First-principles data

WCu2In (P4/mmm) was studied in r²SCAN, where its resistivity–mean free path product in the basal plane equals 13.00 10⁻¹⁶ Ω m² and its ρ0 × λ (∥ c) equals 14.14 10⁻¹⁶ Ω m². Within r²SCAN, HfTiBS (R3m) is found to have a resistivity–mean free path product in the basal plane of 11.77 10⁻¹⁶ Ω m² and a ρ0 × λ (∥ c) of 47.38 10⁻¹⁶ Ω m². NiAs-type scandium monotelluride was studied in PBEsol, where its resistivity–mean free path product in the basal plane equals 21.96 10⁻¹⁶ Ω m² and its ρ0 × λ (∥ c) equals 12.48 10⁻¹⁶ Ω m².